Simulation summary

BaCd2Ge2 (I4/mmm); r2SCAN; bare plasma frequency ωpl: 3.12 eV; root mean square (RMS) electron velocity on the Fermi surface: 7.19 ×10⁵ m/s; resistivity–mean free path product (ρλ): 39.1 ×10⁻¹⁶ Ω m²; min. plasma freq.: 2.76 eV; maximum plasma energy ħω_p: 3.29 eV; resistivity–mean free path product along the best axis: 36.9 ×10⁻¹⁶ Ω m²
Pd6BiSe2 (I4mm); r2SCAN; bare plasma frequency ωpl: 3.52 eV; root mean square (RMS) electron velocity on the Fermi surface: 3.75 ×10⁵ m/s; resistivity–mean free path product (ρλ): 15.9 ×10⁻¹⁶ Ω m²; min. plasma freq.: 1.38 eV; maximum plasma energy ħω_p: 4.20 eV; resistivity–mean free path product along the best axis: 11.4 ×10⁻¹⁶ Ω m²
Ti12PdAl3 (P4/mmm); r2SCAN; bare plasma frequency ωpl: 2.28 eV; root mean square (RMS) electron velocity on the Fermi surface: 1.82 ×10⁵ m/s; min. plasma freq.: 1.87 eV; maximum plasma energy ħω_p: 2.46 eV
Ni3Se4 (P-1); r2SCAN; bare plasma frequency ωpl: 2.26 eV; root mean square (RMS) electron velocity on the Fermi surface: 3.03 ×10⁵ m/s; resistivity–mean free path product (ρλ): 32.4 ×10⁻¹⁶ Ω m²; min. plasma freq.: 1.29 eV; maximum plasma energy ħω_p: 3.05 eV; resistivity–mean free path product along the best axis: 19.8 ×10⁻¹⁶ Ω m²
Au2RuF8 (P-1); r2SCAN+rVV10; bare plasma frequency ωpl: 0.54 eV; root mean square (RMS) electron velocity on the Fermi surface: 1.35 ×10⁵ m/s; resistivity–mean free path product (ρλ): 245 ×10⁻¹⁶ Ω m²; min. plasma freq.: 0.13 eV; maximum plasma energy ħω_p: 0.86 eV; resistivity–mean free path product along the best axis: 101 ×10⁻¹⁶ Ω m²
CaScZn4 (Pmmm); r2SCAN; bare plasma frequency ωpl: 4.78 eV; root mean square (RMS) electron velocity on the Fermi surface: 5.96 ×10⁵ m/s; resistivity–mean free path product (ρλ): 13.7 ×10⁻¹⁶ Ω m²; min. plasma freq.: 3.76 eV; maximum plasma energy ħω_p: 6.15 eV; resistivity–mean free path product along the best axis: 8.84 ×10⁻¹⁶ Ω m²
LiLa2Ni4Si3 (P-4m2); r2SCAN; bare plasma frequency ωpl: 3.58 eV; root mean square (RMS) electron velocity on the Fermi surface: 3.22 ×10⁵ m/s; resistivity–mean free path product (ρλ): 14.2 ×10⁻¹⁶ Ω m²; min. plasma freq.: 2.51 eV; maximum plasma energy ħω_p: 4.00 eV; resistivity–mean free path product along the best axis: 11.7 ×10⁻¹⁶ Ω m²
Ba2Ag2Al (C2/c); r2SCAN; bare plasma frequency ωpl: 2.38 eV; root mean square (RMS) electron velocity on the Fermi surface: 3.32 ×10⁵ m/s; resistivity–mean free path product (ρλ): 30.9 ×10⁻¹⁶ Ω m²; min. plasma freq.: 2.17 eV; maximum plasma energy ħω_p: 2.63 eV; resistivity–mean free path product along the best axis: 26.4 ×10⁻¹⁶ Ω m²
ordered YTe0.2Se0.8 (C2/m); r2SCAN+rVV10; bare plasma frequency ωpl: 4.37 eV; root mean square (RMS) electron velocity on the Fermi surface: 6.04 ×10⁵ m/s; resistivity–mean free path product (ρλ): 16.6 ×10⁻¹⁶ Ω m²; min. plasma freq.: 3.75 eV; maximum plasma energy ħω_p: 4.67 eV; resistivity–mean free path product along the best axis: 14.9 ×10⁻¹⁶ Ω m²
Mg2Pd3P2 (C2/m); r2SCAN; bare plasma frequency ωpl: 3.73 eV; root mean square (RMS) electron velocity on the Fermi surface: 4.82 ×10⁵ m/s; resistivity–mean free path product (ρλ): 18.7 ×10⁻¹⁶ Ω m²; min. plasma freq.: 2.95 eV; maximum plasma energy ħω_p: 4.25 eV; resistivity–mean free path product along the best axis: 14.1 ×10⁻¹⁶ Ω m²
CaMg5 (Cmmm); r2SCAN; bare plasma frequency ωpl: 6.09 eV; root mean square (RMS) electron velocity on the Fermi surface: 8.17 ×10⁵ m/s; resistivity–mean free path product (ρλ): 11.3 ×10⁻¹⁶ Ω m²; min. plasma freq.: 5.93 eV; maximum plasma energy ħω_p: 6.27 eV; resistivity–mean free path product along the best axis: 10.8 ×10⁻¹⁶ Ω m²
Sc3CSb (Cmmm); r2SCAN; bare plasma frequency ωpl: 2.69 eV; root mean square (RMS) electron velocity on the Fermi surface: 3.21 ×10⁵ m/s; resistivity–mean free path product (ρλ): 23.0 ×10⁻¹⁶ Ω m²; min. plasma freq.: 2.25 eV; maximum plasma energy ħω_p: 3.14 eV; resistivity–mean free path product along the best axis: 17.6 ×10⁻¹⁶ Ω m²